Within r2SCAN, Li5Ba4B30 (space group P4/m) is found to have a unit cell volume of 392.3 Å³, a number of formula units Z of 1 and a volume per atom of 10.06 Å³.
Within r2SCAN, CuNiGe3O8 (space group Cm, No. 8) is found to have a volume of the unit cell (26 atoms) of 266.4 Å³.
Within PET-MAD-S 1.6 (machine-learned potential), MgZn5S6 (space group C222, No. 21) is found to have a unit cell volume of 481.5 Å³, a number of atoms in the cell of 24 and a volume per atom of 20.06 Å³.
Within HSEsol+SOC, HfTiOS (space group P6_3mc, No. 186) is found to have a volume of the conventional unit cell (Z = 2) of 101.2 Å³.